DFT-PBEsol run on Ga2La4O9 (No. 14) finished: modulus of rigidity = 48 GPa, tensile modulus = 127 GPa
r²SCAN+rVV10 run on NaTlLaCl5 (C2/c) finished: sodium electric field gradient (Vzz) = 0.52 ×10²¹ V/m², electric field gradient asymmetry η at the sodium nucleus = 0.70, magnitude of e²qQ/h at the Na site = 1.32 MHz, highest Na NQR frequency = 0.711 MHz, thallium electric field gradient (Vzz) = -12.2 ×10²¹ V/m², electric field gradient asymmetry η at the thallium nucleus = 0.49